Im-3m W(110) on R-3m CaCN2(01-12)
functional: r²SCAN+rVV10
minimum interfacial distance: 2.24 Å
interfacial dipole energy: 2.62 eV

MgSc2S4(110) (Fd-3m)/CdSe(110) (F-43m)
functional: r²SCAN+rVV10
work of separation (WoS): 0.61 J m⁻²
minimum interfacial distance: 2.57 Å
interfacial dipole energy: -0.14 eV

rhombohedral Dy2FeCo3 (R-3m)
functional: r²SCAN
remark: 4f moments left out
largest atom-resolved magnetic moment: 2.63 μB
magnetic polarization J: 0.63 T
abs((N_↑ − N_↓)/(N_↑ + N_↓)) at EF: 54 %
min(E_non-FM) − EFM: 57 meV per magnetic atom

monoclinic Rb2CaNp3O12 (C2/m)
functional: r²SCAN
volume: 18.6 A^3/atom

tetragonal LiMnBi (P4/nmm)
functional: HSE
net magnetic moment μ: 0.00 μB per atom

orthorhombic CaZnGa2 (Cmcm)
functional: r²SCAN
abs. cross section per particle volume (small sphere in water, 400–700 nm): 11 μm²/μm³
abs. cross section per particle volume (small sphere in water, 700–1350 nm): 4.0 μm²/μm³

tetragonal Sr2Ca (I4/mmm)
functional: HSE
remark: doubtful
mean Fermi velocity ⟨vF⟩: 4.167 10⁵ m/s

triclinic CrNi2S4 (P-1), in the unit cell of CrV2S4
functional: HSE
density of states within about 0.4 eV of the Fermi energy: 0.201 states/eV per atom
spin polarisation near the Fermi level: 95.61 %
maximum atom-resolved spin moment: 2.917 μB

wurtzite zinc oxide (P63mc), Mo incorporated on the Zn sublattice (Mo_Zn)
functional: r²SCAN with HSE06 band edges
remark: further charges may be stable
number of unpaired spins in charge state +4: 0.00
number of unpaired spins in charge state +3: 1
number of unpaired spins in charge state +2: 2

tetragonal Mg3Y2Sc (P4/mmm)
functional: rMS-RPBEl
volume: 26.8 A^3/atom

monoclinic Mn2Pd6Ag (C2/m)
functional: r²SCAN
(ρλ)_max (worst transport axis): 22.5 ×10⁻¹⁶ Ω m²

cubic Ba6In2N (Fm-3m)
functional: r²SCAN
abs. cross section per particle volume (small sphere in water, 400–700 nm): 24 μm²/μm³
abs. cross section per particle volume (small sphere in water, 700–1350 nm): 9.7 μm²/μm³